First-principles data

- monoclinic Be$_{2}$LiNa$_{3}$F$_{8}$ (C2/c): r2SCAN average volume per atom 10.6 Å³ per atom